Calculated properties

PET-OMat-S (machine-learned potential) predicts that Co$_7$Cu$_3$ in Amm2, orthorhombic has a cell volume of 222.5 Å³, a number of formula units Z of 2 and a volume per atom of 11.13 Å³.
PET-OMat-S (machine-learned potential) gives Mg$_4$CBr$_4$ in I4/mmm, tetragonal a cell volume of 364.3 Å³, a number of atoms in the cell of 18 and a volume per atom of 20.24 Å³.
r2SCAN+SOC gives Ta6IrPd in I4/mmm a unit cell volume (16 atoms) of 273.3 Å³.
r2SCAN gives RbMgAgTe$_2$ in I$\bar{4}$m2, tetragonal a volume of the conventional unit cell (10 atoms) of 323.0 Å³.